Computed values

compound; space group; system; theory; remark; result
Ba2RhSbO6; Fm-3m; -; DFT (r2SCAN); -; DOS(EF) 0.19 per eV per atom
ScInO3; R-3; at 600 K; DFT (r2SCAN); -; "κph ∥ a 5.5 W m⁻¹ K⁻¹; κph ∥ b 5.5 W m⁻¹ K⁻¹; c-axis lattice thermal conductivity 5.1 W m⁻¹ K⁻¹"
Bi2CuAlS5; Cmc21; -; DFT (r2SCAN); -; "electron effective mass along c 0.79 m_e; electron effective mass along the b axis 0.90 m_e; electron m* (∥ a) 1.1 m_e"
La4Au2O; I4/mmm; -; DFT (PBEsol); -; lowest ω_opt(Γ) (< 0 if imaginary) 40.22 cm⁻¹
zinc orthostannate (Zn2SnO4); Cmmm; Cl incorporated on the O sublattice (Cl(O)), 4g site at (0.25, 0, 0); hybrid DFT (HSE06); -; "(+/0) thermodynamic transition level above the valence band edge 2.47 eV; donor ionization energy (+/0) 0.01 eV"
hexagonal BaBr2; P-62m; -; hybrid DFT (HSE06); -; calculated band gap 4.92 eV
Sc2ZrCoCu2Al3; Amm2; -; PET-OMat-S (machine-learned potential); -; bulk elastic modulus 103 GPa
NaPd3Si2; Imm2; -; HSE06 + SOC; -; "intrinsic c-axis thermopower at 300 K -1 μV K⁻¹; intrinsic c-axis thermopower at 600 K 2 μV K⁻¹; intrinsic c-axis thermopower at 900 K 7 μV K⁻¹"
LiMgGa4; P-6m2; -; DFT (r2SCAN); -; "real relative permittivity (n² − k²) at 633 nm 21; ε2 at 633 nm 22"
BaV4O8; C2/m; -; r2SCAN+U; -; E_f -2.61 eV per atom
Li3P11; Cm; -; r2SCAN shifted to the HSE06 gap; -; "refractive index in the long-wavelength limit 2.72; electronic dielectric constant 7.40; real part of the complex refractive index at 589 nm 3.03; Δn(λ → ∞) 0.135; birefringence at 589 nm 0.294; energy at which direct absorption first reaches 1 per micrometre 2.25 eV"
W3MoS2Se6; P3m1; (0001) plane strained biaxially by -0.75%; PET-OMat-S+D3(BJ) (machine-learned potential); -; lowest ω_opt(Γ) (< 0 if imaginary) 16.07 cm⁻¹
HgZnNi2F8; Cmmm; -; hybrid DFT (HSE06); -; calculated band gap 4.24 eV
BaYSb; I4/mmm; spin-unpolarized; DFT (r2SCAN); -; volume per atom 36.4 Å³/atom
Pd2AuSe3; P-3m1; Bi substituting for Au, 1 in 6; DFT-LDA; -; density of electronic states g(E) within roughly 0.4 eV on either side of the Fermi level 0.292 states/eV per atom
Ca2YIrO6; P21/c; -; DFT (r2SCAN); -; volume per atom 12.8 Å³/atom
NpCCl; C2/m; -; r2SCAN+rVV10; -; magnetic moment per atom 0.00 μ_B/atom
barium peroxide (BaO2); C2/c; hole transport; r2SCAN + SOC; -; "S (900 K, doping 1e+18 cm⁻³) 891 μV K⁻¹; S (900 K, doping 1e+19 cm⁻³) 693 μV K⁻¹; S (900 K, doping 1e+20 cm⁻³) 495 μV K⁻¹; S (900 K, doping 1e+21 cm⁻³) 298 μV K⁻¹"
InSnSe3; P-1; -; HSE06 + SOC; -; "intrinsic thermopower along the most conductive direction at 300 K 1 μV K⁻¹; intrinsic thermopower along the most conductive direction at 600 K 1 μV K⁻¹; intrinsic thermopower along the most conductive direction at 900 K -1 μV K⁻¹; zero-doping Seebeck coefficient at 300 K in the second most conductive principal direction 5 μV K⁻¹; zero-doping Seebeck coefficient at 600 K in the second most conductive principal direction 8 μV K⁻¹; zero-doping Seebeck coefficient at 900 K in the second most conductive principal direction 13 μV K⁻¹"
Hf6NiSb2; P-62m; lattice fixed to that of Hf6NiGa2; PET-OMat-S (machine-learned potential); -; lowest ω_opt(Γ) (< 0 if imaginary) 70.21 cm⁻¹
Ba2CuScO4; P4/mmm; conduction electrons; r2SCAN + SOC; -; "S (900 K, doping 1e+18 cm⁻³) -758 μV K⁻¹; S (900 K, doping 1e+19 cm⁻³) -560 μV K⁻¹; S (900 K, doping 1e+20 cm⁻³) -363 μV K⁻¹; S (900 K, doping 1e+21 cm⁻³) -173 μV K⁻¹"
CaLaRu2Sn2; P4mm; -; rev-vdW-DF2; without LO-TO splitting; top zone-centre optical mode 204 cm⁻¹
K6InTe4Cl; P63mc; -; r2SCAN+rVV10 shifted to the HSE06 gap; -; "ordinary refractive index at 589 nm 2.21; c-axis refractive index at 589 nm 2.22"
monoclinic ZrO2; P21/c; Cl on O's site next to interstitial O; hybrid DFT (HSE06); "Cl_O–O_i(+5) has rearranged away from the named sites; the host may rearrange around Cl_O–O_i(+5); Cl_O–O_i(+5) may not be converged; shallow levels aren't counted"; highest stable charge state 5 e
armstrongite (CaZrSi6O15·2H2O); -; -; DFT (r2SCAN); -; me* 3.10 m_e
Ba3(BO3)P; P63/mmc; (0001) face; DFT (r2SCAN); may be polar; E_surf 0.67 J m-2
Rb2CuS2; Immm; -; r2SCANh; -; E_f -0.91 eV per atom
Sc4FeAu3; P4/mmm; -; DFT (r2SCAN); -; "Sc 3d partial density of states at the Fermi level per eV per Sc atom 0.75; Fe 3d partial density of states at the Fermi level per eV per Fe atom 1.71; Au 5d partial density of states at the Fermi level per eV per Au atom 0.094"
gadolinium disulfide (GdS2); P21/c; -; r2SCAN and PBEsol; -; εs 22.9
Zr2Zn; I4/mcm; -; DFT (r2SCAN); -; E_f -0.21 eV per atom
orthorhombic cesium tin bromide; -; -; PET-OMat-S (machine-learned potential); -; E_f -1.37 eV per atom
Sc2NiPt2Cu; Ibam; -; DFT (r2SCAN); -; "Sc 3d electron count per atom (filled states) 1.8; occupied Sc 3d band center relative to the Fermi level -2.50 eV; Ni 3d electron count per atom (filled states) 8.9; occupied Ni 3d band center relative to the Fermi level -1.29 eV; Pt 5d electron count per atom (filled states) 9.1; occupied Pt 5d band center relative to the Fermi level -3.76 eV"